crystal; space group; method; result
tetragonal V4ZnAl; #123; r²SCAN; "volume of the conventional unit cell 83.88 Å³; number of atoms in the cell 6; volume per atom 13.98 Å³"
tetragonal HfTaSe; #129; rVV10; "unit-cell volume 124.8 Å³; number of formula units Z 2"
orthorhombic NaHf3N4; #65; r²SCAN; "volume of the unit cell 187.7 Å³; number of formula units Z 2"
monoclinic CaGe3S4; #6; rVV10; volume of the conventional unit cell (8 atoms) 179.7 Å³
rhombohedral Ga4AlN2Sb3; #160; PET-MAD-S 1.6 (machine-learned potential); "unit cell volume (hexagonal axes) 642.0 Å³; number of atoms in the cell 30; volume per atom 21.40 Å³"
hexagonal La3Eu2Pb3; #193; r²SCAN; cell volume V (Z = 2) 568.0 Å³
rhombohedral Ge2PoI2; #166; HSE06+D3; "unit-cell volume (hexagonal axes) 471.0 Å³; number of formula units Z 3"
monoclinic RbCuTe3; #14; r²SCAN; unit-cell volume (20 atoms) 713.6 Å³
monoclinic Ge2PtSe2Te2; #12; r²SCAN+rVV10; unit-cell volume (Z = 2) 354.9 Å³
tetragonal Ti2NbAl; #123; r²SCAN; "unit cell volume 67.50 Å³; number of atoms in the cell 4"
tetragonal OsCl4 (osmium tetrachloride); #139; r²SCAN+rVV10; "unit cell volume 231.9 Å³; number of formula units Z 2"
triclinic TaRuNiCu; #2; HSE; conventional cell volume (Z = 1) 52.65 Å³
TlAuI6; C2/m; GGA-PBEsol; cell volume (16 atoms) 612.4 Å³
monoclinic AuGaSTe; #9; OFR2; "cell volume V 401.2 Å³; number of formula units Z 4"
orthorhombic Zr3Ge3Ta2C2; #69; AM05; unit cell volume (Z = 4) 646.9 Å³
Mn5CuSb2; I4/mcm; GGA-PBE; "unit cell volume (32 atoms) 495.0 Å³; volume per atom 15.47 Å³"